| Formula | Symmetry | System | Functional | Remark | Result |
|---|---|---|---|---|---|
| Mo3Nb5 | Cmmm, no. 65 | using the V5Mo3 cell parameters | DFT-PBEsol | - | electron-phonon resistivity at 300 K 4 μΩ-cm |
| Al2GaIn2Sb5 | R3m, no. 160 | at a pressure of 0.5 GPa | DFT-PBEsol | without LO-TO splitting | highest phonon wavenumber at q = 0 (without LO–TO splitting) 317 cm⁻¹ |
| BaYAgSeS2 | Cmcm | - | r2SCAN+rVV10 | - | electron effective mass m_n* (density of states) 0.90 m0; effective density of states in the conduction band at 300 K 2.1e+19 per cm³; CB1–CB2 separation 0.33 eV; valence-band hole effective mass 0.84 m0; density of states effective mass of holes 1.0 m0; effective valence band density of states (300 K) 2.5e+19 per cm³ |
| BiSbS3 | Pnma, no. 62 | - | HSE06 + SOC | - | Seebeck coefficient S of the undoped material at 900 K -446 μV K⁻¹ |